First-principles data

Crystal  Symmetry  Functional  net magnetic moment μ [Bohr magnetons per atom]
As$_{2}$SeSn$_{4}$  P$\bar{3}$m1  r2SCAN+rVV10  0.0
CrGaMo$_{2}$O$_{8}$  Cmm2  r2SCAN+U  0.4